Simulation summary

Within r²SCAN, Sc2IrSi [Amm2] is found to have an ε″ (interband, 0.5 eV) of 45, an ε″ (interband, 0.75 eV) of 39, an ε″ (interband, 1 eV) of 41, an ε″ (interband, 1.25 eV) of 43, an ε″ (interband, 1.5 eV) of 32 and an ε″ (interband, 2 eV) of 19. Within r²SCAN, Pt$_5$KGe$_2$ [Immm, No. 71] is found to have a volume per atom of 17.7 A^3/atom. Mg$_3$(PO$_4$)$_2$·22H$_2$O [P$\bar{1}$, No. 2] was studied in r²SCAN+rVV10, where its H 1s orbital occupancy per atom equals 0.4, its DOS-weighted average of E − E$_{VBM}$ over occupied H 1s states equals -6.58 eV, its P 3p orbital occupancy per atom equals 1.1, its DOS-weighted average of E − E$_{VBM}$ over occupied P 3p states equals -4.21 eV, its O 2p orbital occupancy per atom equals 5.1 and its DOS-weighted average of E − E$_{VBM}$ over occupied O 2p states equals -3.17 eV. Within Boltzmann equation in r²SCAN+U+rVV10, Ni$_2$TeO$_3$Cl$_2$ [P2$_1$/m, No. 11] is found to have a coherence fraction κ$_C$/κ$_L$ at 300 K (r2SCAN+U, BTE) of 6.00 % and a mean relative phonon linewidth at 300 K (BTE, r2SCAN+U) of 2.10 %. Within HSE06, Pb$_2$Pd$_2$Sr [P4/nmm, No. 129] is found to have a lowest optical phonon frequency at Γ (imaginary shown as negative) of -29.82 cm^-1. Within r²SCAN, a disordered solid solution of MnAl$_{1-x}$Ga$_x$ (x = 0.5) [P4/mmm, No. 123] is found to have a mean absolute spin magnetic moment within Mn atomic spheres of 3.30 μ_B. Sn2Ge5Si [P3m1] (+1.5% uniaxial strain along [0001]) was studied in PET-OMat-S (machine-learned potential), where its lowest optical phonon frequency at Γ (imaginary shown as negative) equals 39.14 cm^-1. Zr$_2$MnK$_2$Te$_6$ [C2/m, No. 12] was studied in r²SCAN+rVV10 shifted to the HSE06 gap, where its refractive index at 589 nm in a direction 7° from the a axis equals 3.62, its refractive index at 589 nm nearly normal to the ab plane equals 3.38 and its refractive index for 589 nm light polarised at an angle of 6° to the b-axis equals 3.74. PtNi$_8$B$_2$ [C2/m, No. 12] was studied in r²SCAN, where its saturation magnetic polarisation J$_s$ equals 0.070 T and its P(E$_F$) equals -17 %. Tl$_2$Pt$_3$Sb [P6/mmm, No. 191] was studied in r²SCAN+rVV10, where its density equals 14.18 g/cm³, its signed distance to the hull of all other phases (positive above) equals 241 meV atom⁻¹, its cohesive energy equals 4.33 eV/atom and its total DOS at the Fermi energy equals 0.75 per eV per atom. Rb2Se3 [Cmc21] was studied in r²SCAN+rVV10, where its stiffness coefficient c$_{11}$ equals 33.5 GPa, its stiffness coefficient c$_{12}$ equals 14.6 GPa, its stiffness coefficient c$_{13}$ equals 9.7 GPa, its stiffness coefficient c$_{22}$ equals 28.3 GPa, its stiffness coefficient c$_{23}$ equals 11.0 GPa and its stiffness coefficient c$_{33}$ equals 26.9 GPa. Within r²SCAN, RbKTl2O2 [Cm] (at 300 K) is found to have a κ-weighted median phonon group velocity for transport along the most conductive direction of 1.1 km/s and a median lifetime of the phonons responsible for heat conduction along the easiest heat-flow direction of 7.7 ps. CuPdZr$_2$ [P4/mmm, No. 123] was studied in r²SCAN, where its σ$_{abs}$/V for a small spherical nanoparticle in water at λ = 400–700 nm equals 26 μm²/μm³ and its σ$_{abs}$/V for a small spherical nanoparticle in water at λ = 700–1350 nm equals 5.3 μm²/μm³. CuPt2O4 [I41/a] was studied in Meep, on r²SCAN+U, where its extinction ratio of the wire grid at 193 nm equals 19.9 dB and its pass-axis transmittance of the wire grid at 193 nm equals 28 %. A Cr$_{\mathrm{i}}$ center in t-ZrO$_2$ was studied in DD-RSH-CAM (remark: further charges may be stable), where its (+5/+3) charge transition level above the VBM equals 1.80 eV, its (+5/+3) charge transition level below the CBM equals 4.86 eV, its (+3/+1) charge transition level above the VBM equals 4.99 eV, its (+3/+1) charge transition level below the CBM equals 1.67 eV, its (+1/0) charge transition level above the VBM equals 6.06 eV and its donor ionization energy (+1/0) equals 0.60 eV. the 2D heterostructure ZrSeS/WSSe was studied in r²SCAN+rVV10 with HSE06 band edges, where its conduction band offset of the top layer with respect to the bottom layer equals -1.51 eV.